Calculated properties

Within DFT (r2SCAN), Cs2 Mg1 Nb1 Te4 (space group I-42m) is found to have a conventional cell volume (16 atoms) of 638.4 Å³.

Within DFT (r2SCAN), Co5 Pt6 Si1 (space group P-3m1) is found to have a conventional cell volume (12 atoms) of 161.6 Å³ and a volume per atom of 13.47 Å³.